| compound | space group | system | functional | DOS within ~0.2 eV of E_F [states/eV per atom] | total energy per atom referenced to zero strain [meV per atom] | avg. in-plane stress (+ = tension) [GPa] |
|---|---|---|---|---|---|---|
| Ga1 Ti2 | P6_3/mmc | (0001) plane strained biaxially by -1.5% | LDA | 1.049 | 6.854 | -5.175 |